Calculated properties

Crystal	Space group	Case	Theory	Remark	Result
K8Cr4UO18(NO3)2	P-1	-	r2SCAN+SOC	-	valence-band spin splitting Δ_v 0.00 meV; k-linear spin-splitting coefficient of the valence band 0.00 eV Å; CB spin splitting 0.00 meV; spin-splitting parameter α of the conduction band 0.00 eV Å
tetragonal CaTaNbCo₃	I4/mmm	-	PBEsol	without LO-TO splitting	highest Γ-point phonon frequency 244 1/cm
rhombohedral CdGaPS	R3m	antisite Ga on the Cd sublattice	HSE06	-	charge-state transition level (0/+1) referenced to the VBM 2.11 eV; charge-state transition level (0/+1) under the CBM 0.02 eV
orthorhombic ScMg	Pmmn	-	r2SCAN	-	paramagnetic Curie–Weiss temperature 48 K
Ba4IrO6	R-3c	-	r2SCAN	-	electric field gradient V_zz at O 10.3 ×10²¹ V/m²; (V_xx − V_yy)/V_zz at the O site 0.13; size of the O NMR quadrupolar coupling C_Q 6.40 MHz; maximum oxygen nuclear quadrupole resonance (NQR) frequency 1.91 MHz
K4ZnAs2	R-3m	holes	r2SCAN+SOC	The undoped crystal's own electrons and holes change the coefficient by 10 μV/K or more up to 10¹⁸ per cm³ at 900 K, and the second set's often at heavier doping and lower temperature too. Those values hang on the gap, and on giving electrons and holes the same relaxation time. r2SCAN usually makes a gap too narrow. HSE06 gives these bands a gap of 1.41 eV	maximum PF/τ at 300 K 16 ×10¹⁰ W/(m K² s); maximum PF/τ at 600 K 16 ×10¹⁰ W/(m K² s); maximum PF/τ at 900 K 16 ×10¹⁰ W/(m K² s)
non-crystalline TiO₂/B₂O₃/Al₂O₃-doped SiO₂ (14.3 mol% TiO₂, 6 mol% B₂O₃ and 3.8 mol% Al₂O₃)	-	-	r2SCAN+rVV10	a learned potential made the glass	mass per unit volume 2.414 g/cm³; elastic modulus 61.888 GPa; average cation CN 3.971; mean nearest-neighbour bond distance 1.640 Å; per-atom formation energy -2.963 eV/atom
tetragonal YRh₅In₄	P4/mmm	-	r2SCAN	-	abs. cross section per particle volume (small sphere in water, 400–700 nm) 19 μm²/μm³; abs. cross section per particle volume (small sphere in water, 700–1350 nm) 6.9 μm²/μm³
orthorhombic Fe₃Pd₄Au	Pmma	-	r2SCAN+SOC	-	orbital contribution to the Au magnetic moment with spins oriented along the a axis 0.029 μB; Au orbital magnetic moment (spin quantization axis along b) 0.032 μB
ScPd8Ga2	C2/m	-	r2SCAN	-	electric field gradient V_zz at Sc -0.72 ×10²¹ V/m²; (V_xx − V_yy)/V_zz at the Sc site 0.54; size of the Sc NMR quadrupolar coupling C_Q 3.85 MHz; maximum scandium nuclear quadrupole resonance (NQR) frequency 0.800 MHz; electric field gradient V_zz at Ga -3.64 ×10²¹ V/m²; (V_xx − V_yy)/V_zz at the Ga site 0.89
rhombohedral Y₂PTe	R3̄m	-	PBEsol	-	E_f -1.64 eV/atom
trigonal RbNiAsCl₆	P312	-	r2SCAN+U+rVV10	-	electron density-of-states effective mass 15 m₀; conduction band effective density of states N_c at 300 K 1.4e+21 cm^-3; energy distance to the next-lowest conduction band with the same spin orientation 0.02 eV; energy of the opposite-spin conduction band minimum above the CBM 0.84 eV; valence-band hole effective mass 13 m₀; valence band DOS mass 11 m₀
BaAu2GeSe2S2	C2	-	r2SCAN	-	powder d_eff 21.4 pm/V; maximum SHG coefficient d for parallel pump and harmonic polarizations 30.9 pm/V; Miller's delta 0.111 pm/V
Cd₀.₃₇₅Mg₀.₆₂₅S₀.₀₆₂₅Te₀.₉₃₇₅/CdTe heterojunction on a (001) CdTe substrate	-	-	HSE06+SOC	-	conduction-band edge of the second layer above that of the first layer -0.529 eV; valence-band edge of the first layer above that of the second layer -0.356 eV; calculated band gap of the first layer 2.151 eV; calculated band gap of the second layer 1.266 eV
rhombohedral ScMg₃Zn₈	R3m	-	r2SCAN	-	B_0 79 GPa
orthorhombic KEuPS₄	Pnma	-	r2SCAN+U	-	site-averaged Eu spin moment (incl. induced contributions) 6.98 μB
orthorhombic SrMgGe	Pnma	Ge vacancy	r2SCAN with HSE06 band edges	-	no. of unpaired e⁻ (charge +2) 0.00; no. of unpaired e⁻ (charge +1) 1
monoclinic Sr₃CoRhO₆	C2/c	at 300 K	r2SCAN+U	-	50% thermal conductivity accumulation frequency 64 1/cm; 90% thermal conductivity accumulation frequency 185 1/cm
Sc8C4N	R-3m	Si substituting for C (site 2 of 2), 6.25% Si	LDA	doubtful: the average over energy may be far from the value at the Fermi level itself, and can even change the other way	DOS within ~0.4 eV of E_F 0.650 states/eV per atom
CaLa2Ga3	P4/mmm	-	LDA	-	lowest q = 0 optical phonon frequency ν_opt (minus sign if imaginary) 56.83 1/cm
tetragonal Si₂BP	I4̄2d	at 600 K	r2SCAN	-	lattice contribution to the thermal conductivity parallel to a 68 W/(m·K); κ_lat (b axis) 68 W/(m·K); κ_L along c 69 W/(m·K)
orthorhombic Y₄PdSi₃	Pmm2	-	r2SCAN	-	magnetic moment 0.03 μB per atom
tetragonal SnSi₄C₅	I4̄m2	-	mBEEF	-	m_e* 0.30 m₀
rhombohedral La₈P₃SeS₄	R3̄m	-	r2SCAN+rVV10	-	⟨q_Bader⟩(La) 1.63 e; ⟨q_Bader⟩(P) -1.85 e; ⟨q_Bader⟩(Se) -1.44 e; ⟨q_Bader⟩(S) -1.51 e